DFT results

With r2SCAN+rVV10, we obtain for Im-3m W(100) on Fm-3m Cu(100), fit 4 a separation work of 4.11 J m⁻², a shortest nearest-neighbour distance across the interface of 2.45 angstrom and a contact potential Vc of -0.473 eV. Calculations on C2/m As2Te3(201) on P-4m2 AlInP2(100) [zincblende (110)] with r2SCAN+rVV10 yield a separation work of 0.31 J m⁻², a shortest nearest-neighbour distance across the interface of 2.47 angstrom and an interface dipole potential of -0.46 eV. Calculations on Imma BaAg2(011) on Pbam Ca2SnO4(010) with r2SCAN+rVV10 (remark: this method failed a lab check: work of separation) yield a separation work of 1.88 J m⁻². Calculations on hexagonal WN (0001) on top of hexagonal Ti5Si3 (0001) with r2SCAN+rVV10 yield a separation work of 5.98 J m⁻², a shortest nearest-neighbour distance across the interface of 2.55 angstrom and a contact potential Vc of 0.92 eV. Calculations on Co (0001) on top of Sr-terminated orthorhombic perovskite-structured SrHfO3 (101) with r2SCAN+rVV10 (remark: this method failed a lab check: a work of adhesion's change between two substrates) yield an ideal work of separation (W_sep) of 1.54 J m⁻², a work of adhesion Wad (at most 2γ_metal) of 1.54 J m⁻² and a contact angle θ of 113 deg. Calculations on tetragonal OsAl2 (101) on top of cubic Si (110) with r2SCAN+rVV10 yield a separation work of 2.94 J m⁻², a shortest nearest-neighbour distance across the interface of 2.34 angstrom and an interface dipole potential of -0.665 eV. With r2SCAN+rVV10, we obtain for tetragonal MgF2 (100) on top of tetragonal SrHBr (001) a separation work of 0.159 J m⁻², a shortest nearest-neighbour distance across the interface of 3.14 angstrom and an interface dipole potential of 0.0468 eV. Calculations on cubic SrTl (100) on top of tetragonal MnIr (112) with r2SCAN+rVV10 yield a separation work of 2.93 J m⁻², a shortest nearest-neighbour distance across the interface of 2.77 angstrom and a contact potential Vc of -0.21 eV. Calculations on cubic YMg (100) on top of hexagonal LiNbO2 (0001) with r2SCAN+rVV10 (remark: this method failed a lab check: work of separation) yield a separation work of 1.27 J m⁻². With r2SCAN+rVV10, we obtain for tetragonal GeO2 (100) on top of tetragonal SnF4 (001) a separation work of 0.176 J m⁻², a shortest nearest-neighbour distance across the interface of 2.62 angstrom and an interface dipole potential of -0.108 eV. With r2SCAN+rVV10, we obtain for cubic BN (110) on top of tetragonal HfO2 (100), coincidence cell 4 a separation work of 1.16 J m⁻², a shortest nearest-neighbour distance across the interface of 1.46 angstrom and an interface dipole potential of 1.95 eV. With r2SCAN+rVV10, we obtain for Au (111) on top of O-terminated delafossite-structured PtCoO2 (0001) an ideal work of separation (W_sep) of 1.72 J m⁻², a work of adhesion Wad (at most 2γ_metal) of 1.72 J m⁻² and a vertical distance across the interface of 2.27 angstrom. Calculations on cubic AlP (111)A on top of rhombohedral YOF (0001) with r2SCAN+rVV10 yield a separation work of 1.07 J m⁻², a shortest nearest-neighbour distance across the interface of 1.90 angstrom and an interface dipole potential of 1.22 eV. With r2SCAN+rVV10, we obtain for Os (0001) on top of CrB-structured NbB (010) an ideal work of separation (W_sep) of 5.39 J m⁻², a work of adhesion Wad (at most 2γ_metal) of 5.39 J m⁻², a contact angle θ of 61 deg and a vertical distance across the interface of 2.27 angstrom. Calculations on Pt(111) on HfO2(111) (baddeleyite structure) with r2SCAN+rVV10 (remark: this method failed a lab check: a work of adhesion's change between two substrates) yield an ideal work of separation (W_sep) of 1.23 J m⁻², a work of adhesion Wad (at most 2γ_metal) of 1.23 J m⁻² and a contact angle θ of 115 deg. With r2SCAN+rVV10, we obtain for Pm-3m KMgF3(100) on F-43m AlP(100) a separation work of 1.01 J m⁻², a shortest nearest-neighbour distance across the interface of 1.82 angstrom and an interface dipole potential of -1.36 eV. Calculations on rhombohedral CaSnO3 (10-14) on top of hexagonal LaSeF (10-12) with r2SCAN+rVV10 yield a separation work of 1.35 J m⁻², a shortest nearest-neighbour distance across the interface of 2.20 angstrom and an interface dipole potential of -0.03 eV. Calculations on P42/mnm RuO2(100) on Fd-3m Bi2Sn2O7(110) with r2SCAN+rVV10 (remark: this method failed a lab check: work of separation) yield a separation work of 0.876 J m⁻². Calculations on tetragonal TiAlN2 (001) [rock salt (100)] on top of tetragonal W2B (211) with r2SCAN+rVV10 yield a separation work of 3.39 J m⁻², a shortest nearest-neighbour distance across the interface of 2.16 angstrom and a contact potential Vc of -3.28 eV. Calculations on rhombohedral RbHoO2 (10-14) on top of tetragonal CaZnF4 (112) with r2SCAN+rVV10 yield a separation work of 0.99 J m⁻², a shortest nearest-neighbour distance across the interface of 1.91 angstrom and an interface dipole potential of -2.91 eV. With r2SCAN+rVV10, we obtain for cubic TiN (100) on top of rhombohedral KSmS2 (10-14) (remark: this method failed a lab check: work of separation) a separation work of 0.582 J m⁻². Calculations on tetragonal MnPt (101) on top of hexagonal AlN (11-20) with r2SCAN+rVV10 (remark: this method failed a lab check: work of separation) yield a separation work of 2.18 J m⁻². With r2SCAN+rVV10, we obtain for monoclinic Ga2O3 (100) on top of hexagonal InN (11-20) a separation work of 0.89 J m⁻², a shortest nearest-neighbour distance across the interface of 2.05 angstrom and an interface dipole potential of 0.33 eV. With r2SCAN+rVV10, we obtain for AgMg (110) on top of molybdenum disilicide-structured MoSi2 (001) an ideal work of separation (W_sep) of 2.16 J m⁻², a work of adhesion Wad (at most 2γ_metal) of 2.16 J m⁻², a contact angle θ of 12 deg and a vertical distance across the interface of 2.15 angstrom. With r2SCAN+rVV10, we obtain for cubic NdSe (100) on top of monoclinic Pb2O3 (10-1) (remark: this method failed a lab check: work of separation) a separation work of 3.80 J m⁻². Calculations on tetragonal TaO2 (110) on top of monoclinic Y2SiO5 (20-1) with r2SCAN+rVV10 (remark: this method failed a lab check: work of separation) yield a separation work of 1.34 J m⁻². With r2SCAN+rVV10, we obtain for cubic C (100) on top of cubic BeTe (100) a separation work of 2.63 J m⁻² and a shortest nearest-neighbour distance across the interface of 1.72 angstrom. With r2SCAN+rVV10, we obtain for hexagonal VP (10-10) on top of trigonal CaMg2Sb2 (10-11) (remark: this method failed a lab check: work of separation) a separation work of 0.71 J m⁻². With r2SCAN+rVV10, we obtain for I23 Bi12GeO20(100) on R-3c TeO3(01-12) a separation work of 1.54 J m⁻², a shortest nearest-neighbour distance across the interface of 1.84 angstrom and an interface dipole potential of -3.05 eV. With r2SCAN+rVV10, we obtain for Immm V3B4(110) on R-3m BaNiF6(11-20) (remark: this method failed a lab check: work of separation) a separation work of 2.52 J m⁻². With r2SCAN+rVV10, we obtain for tetragonal TlInSe2 (211) on top of monoclinic Ga2O3 (100) a separation work of 0.47 J m⁻², a shortest nearest-neighbour distance across the interface of 2.28 angstrom and an interface dipole potential of 0.26 eV. Calculations on trigonal PtSe2 (0001) on top of tetragonal Ba2PbO4 (101) with r2SCAN+rVV10 (remark: this method failed a lab check: work of separation) yield a separation work of 0.423 J m⁻².